DFT results

CaMg5In6 in Immm, orthorhombic | r²SCAN | Vzz at the Ca nucleus 0.39 ×10²¹ V/m² | asymmetry parameter of the electric field gradient at Ca 0.61 | Ca quadrupolar coupling constant CQ (absolute value) 0.385 MHz | highest Ca NQR frequency 0.079 MHz